With r²SCAN, we obtain for Sr5Si3 in I4/mcm a ρ_calc of 3.36 g/cc, an energy above the lowest-energy combination of other phases of 2 meV atom⁻¹, a cohesive energy Ec of 3.35 eV per atom and a N(EF) of 0.30 per eV per atom.